First-principles data

According to r²SCAN, Ta2CSeS (P2/m) (remark: doubtful: it includes the strain energy of another functional's geometry) has an energy of mixing from Ta2CS2 and Ta2CSe2 in the R-3m structure of -0.318 meV/atom.